Computed values

compound  symmetry  system  theory  remark  r²SCAN barrier height ΔE‡ for dissociating adsorbed H2 [eV]  energy barrier for dissociating gaseous H2 on the surface (r²SCAN) [eV]  r2SCAN TS energy for H2 dissociation relative to the gas-phase molecule and clean surface [eV]
Ba2CuSn3  Fmmm, #69  (111) facet  DFT (r2SCAN)  on (111), next to Ba and Cu  0.18  0.05  0.05
EuH6PrRu  F-43m, #216  (111) facet  DFT (r2SCAN)  on the PrH3 side of (111), next to Pr  0.89  0.783  0.78